{"formula": "HfZr₃Mo₂Si₄", "sg": "Amm2, #38", "case": "under biaxial strain of +2% in the (001) plane", "xc": "r2SCAN meta-GGA", "d_max from Si to its first coordination shell [Å]": 2.841, "strain perpendicular to the (001) plane [%]": -1.237}